Simulation summary

Ni5Fe2V in Fmm2 by r²SCAN → cell volume 357.1 Å³, number of atoms in the cell 32
C15b Laves phase SnCu4Mg by HSEsol → cell volume (Z = 4) 339.2 Å³
Al3Rh in P-6m2 by PET-OMAD-S (machine-learned potential) → cell volume 60.80 Å³, number of atoms in the cell 4, volume per atom 15.20 Å³
ZnAgLiBr4 in I-4 by PBEsol → cell volume (14 atoms) 382.9 Å³, volume per atom 27.35 Å³
H4NiO2F2 in C2/m by r2SCAN+rVV10 → cell volume 139.2 Å³, number of formula units Z 2
NbYS4 in C2/c by r²SCAN → cell volume (24 atoms) 520.5 Å³
Al2GaYN4 in P-42m by PET-OMat-S (machine-learned potential) → cell volume (Z = 1) 101.7 Å³, volume per atom 12.71 Å³
AgP3O6 in P2/m by r²SCAN → cell volume (Z = 1) 143.7 Å³, volume per atom 14.37 Å³
Bi4AuSn4Cu in C2 by PBE → cell volume (20 atoms) 558.8 Å³
GeMnSe4 in C2/m by rVV10 → cell volume 264.4 Å³, number of atoms in the cell 12, volume per atom 22.03 Å³
AlCu2Pt in P2/m by LDA → cell volume 50.96 Å³, number of atoms in the cell 4
BiCoS in Pmn2_1 by r²SCAN → cell volume 109.4 Å³, number of formula units Z 2, volume per atom 18.23 Å³
Ti5Li11O16 in P-1 by r²SCAN → cell volume 566.4 Å³, number of atoms in the cell 64, volume per atom 8.850 Å³
GeAs in R3m by r2SCAN+D4 → cell volume (hexagonal axes, 42 atoms) 964.7 Å³
WNiPbSrO6 in F-43m by PET-OMat-S (machine-learned potential) → cell volume 517.9 Å³, number of atoms in the cell 40
Na2K2OSe in P4mm by LAK → cell volume (Z = 1) 134.6 Å³
Cd5Te4S in R3m by r2SCAN+rVV10 → cell volume (hexagonal axes) 978.9 Å³, number of atoms in the cell 30
RbTaN2 in I-42d by PBE → cell volume 323.0 Å³, number of atoms in the cell 16
Zr2Sb2O7 in Cc by r²SCAN → cell volume (44 atoms) 685.1 Å³, volume per atom 15.57 Å³
Pb2FrF5 in I4/mmm by PET-MAD-S 1.6 (machine-learned potential) → cell volume (Z = 2) 313.6 Å³
C2N4O4S3 in C2/c by LDA → cell volume (Z = 4) 713.8 Å³
Hf2N2S in Immm by r²SCAN → cell volume 165.8 Å³, number of formula units Z 2, volume per atom 16.58 Å³
Pb4P2IBr in P2/m by LC-ωPBE → cell volume 241.2 Å³, number of formula units Z 1, volume per atom 30.15 Å³
Al3CuPt in P3m1 by r2SCAN+rVV10 → cell volume 76.45 Å³, number of atoms in the cell 5, volume per atom 15.29 Å³